DFT results

[r²SCAN+rVV10 with HSE06 band edges] CuPN2(100)/Mg4Nb2O9(0001) heterostructure: valence band offset Ev(CuPN2) − Ev(Mg4Nb2O9) = 2.16 eV, conduction band offset Ec(CuPN2) − Ec(Mg4Nb2O9) = 0.21 eV
[r²SCAN+rVV10 with HSE06 band edges] Fm-3m BaO(100) on P4mm BaTiO3(100), fit 3: valence band offset Ev(BaO) − Ev(BaTiO3) = -0.0335 eV, conduction band offset Ec(BaO) − Ec(BaTiO3) = -0.0911 eV
[r²SCAN+rVV10 with HSE06 band edges] K2SnCl6(100)/Ba4As2O(001) heterostructure: valence band offset Ev(K2SnCl6) − Ev(Ba4As2O) = -3.89 eV, conduction band offset Ec(K2SnCl6) − Ec(Ba4As2O) = -1.33 eV
[r²SCAN+rVV10 with HSE06 band edges] F-43m SiGe(110) on F-43m ZnS(110) (remark: not checked against measurements): valence band offset Ev(SiGe) − Ev(ZnS) = 2.25 eV
[r²SCAN+rVV10 with HSE06 band edges] SiC(100) (F-43m)/Ca3PN(100) heterostructure: valence band offset Ev(SiC) − Ev(Ca3PN) = -0.19 eV, conduction band offset Ec(SiC) − Ec(Ca3PN) = 0.41 eV
[r²SCAN+rVV10 with HSE06 band edges] CeO2(110)/MgF2(100) heterostructure: valence band offset Ev(CeO2) − Ev(MgF2) = 5.01 eV, conduction band offset Ec(CeO2) − Ec(MgF2) = -1.14 eV
[r²SCAN+rVV10 with HSE06 band edges] R-3m NaInSe2(10-14) on I4/m Ga2Te5(101): valence band offset Ev(NaInSe2) − Ev(Ga2Te5) = -1.11 eV, conduction band offset Ec(NaInSe2) − Ec(Ga2Te5) = -0.82 eV
[r²SCAN+rVV10 with HSE06 band edges] Rb2S3(100)/BaCu2S2(100) heterostructure: valence band offset Ev(Rb2S3) − Ev(BaCu2S2) = -0.10 eV, conduction band offset Ec(Rb2S3) − Ec(BaCu2S2) = 0.27 eV
[r²SCAN+rVV10 with HSE06 band edges] I4/mmm Dy2O2Te(101) on Imma Zn2SnO4(001) [spinel (100)] (remark: 4f levels left out): valence band offset Ev(Dy2O2Te) − Ev(Zn2SnO4) = 2.19 eV, conduction band offset Ec(Dy2O2Te) − Ec(Zn2SnO4) = 1.04 eV
[r²SCAN+rVV10 with HSE06 band edges] Pnma GeSe(001) on C2/c GdNbO4(010) (remark: 4f levels left out): valence band offset Ev(GeSe) − Ev(GdNbO4) = 3.32 eV, conduction band offset Ec(GeSe) − Ec(GdNbO4) = -0.530 eV
[r²SCAN+rVV10 with HSE06 band edges] Pmc21 AlGaN2(110) [wurtzite (10-10)] on I4/mmm Ca4P2O(110): valence band offset Ev(AlGaN2) − Ev(Ca4P2O) = -2.52 eV, conduction band offset Ec(AlGaN2) − Ec(Ca4P2O) = -0.16 eV
[r²SCAN+rVV10 with HSE06 band edges] CuBSe2(110)/Rb2ZnCl4(001) heterostructure: valence band offset Ev(CuBSe2) − Ev(Rb2ZnCl4) = 3.12 eV, conduction band offset Ec(CuBSe2) − Ec(Rb2ZnCl4) = -0.50 eV
[r²SCAN+rVV10 with HSE06 band edges] InGaO3(10-12)/InGaSb2(100) [zincblende (110)] heterostructure: valence band offset Ev(InGaO3) − Ev(InGaSb2) = -3.56 eV, conduction band offset Ec(InGaO3) − Ec(InGaSb2) = -0.38 eV
[r²SCAN+rVV10 with HSE06 band edges] R3m BaTiO3(11-20) on Cc BiScO3(010): valence band offset Ev(BaTiO3) − Ev(BiScO3) = -0.46 eV
[r²SCAN+rVV10 with HSE06 band edges] ZnO(10-10)/Se(10-10) heterostructure, coincidence cell 2: valence band offset Ev(ZnO) − Ev(Se) = -1.27 eV, conduction band offset Ec(ZnO) − Ec(Se) = -0.326 eV
[r²SCAN+rVV10 with HSE06 band edges] Cs2TeCl6(111)/CaAgP(10-10) heterostructure: valence band offset Ev(Cs2TeCl6) − Ev(CaAgP) = -2.57 eV, conduction band offset Ec(Cs2TeCl6) − Ec(CaAgP) = 0.47 eV
[r²SCAN+rVV10 with HSE06 band edges] tetragonal BaTiO3(110)/NbBO4(100) heterostructure: valence band offset Ev(BaTiO3) − Ev(NbBO4) = -0.36 eV, conduction band offset Ec(BaTiO3) − Ec(NbBO4) = -1.38 eV
[r²SCAN+rVV10 with HSE06 band edges] InN(10-10)/BaMg2As2(10-11) heterostructure: valence band offset Ev(InN) − Ev(BaMg2As2) = -0.61 eV, conduction band offset Ec(InN) − Ec(BaMg2As2) = -1.50 eV
[r²SCAN+rVV10 with HSE06 band edges] CaB2O4(101)/BaAl2Te4(100) heterostructure: valence band offset Ev(CaB2O4) − Ev(BaAl2Te4) = -3.53 eV, conduction band offset Ec(CaB2O4) − Ec(BaAl2Te4) = 1.68 eV
[r²SCAN+rVV10 with HSE06 band edges] MgGeN2(010)/Mg3P2O8(011) heterostructure: valence band offset Ev(MgGeN2) − Ev(Mg3P2O8) = 2.00 eV, conduction band offset Ec(MgGeN2) − Ec(Mg3P2O8) = -1.08 eV
[r²SCAN+rVV10 with HSE06 band edges] F-43m BP(100) on C2/c GdNbO4(110) (remark: 4f levels left out): valence band offset Ev(BP) − Ev(GdNbO4) = 3.50 eV, conduction band offset Ec(BP) − Ec(GdNbO4) = 0.258 eV
[r²SCAN+rVV10 with HSE06 band edges] LiF(100)/Cs2HgO2(001) heterostructure: valence band offset Ev(LiF) − Ev(Cs2HgO2) = -5.49 eV, conduction band offset Ec(LiF) − Ec(Cs2HgO2) = 2.95 eV
[r²SCAN+rVV10 with HSE06 band edges] CaI2(0001)/PtO2(010) heterostructure: valence band offset Ev(CaI2) − Ev(PtO2) = 1.12 eV, conduction band offset Ec(CaI2) − Ec(PtO2) = 3.29 eV
[r²SCAN+rVV10 with HSE06 band edges] c-BN(100)/Zr3GeO8(001) heterostructure: valence band offset Ev(BN) − Ev(Zr3GeO8) = 2.17 eV, conduction band offset Ec(BN) − Ec(Zr3GeO8) = 2.25 eV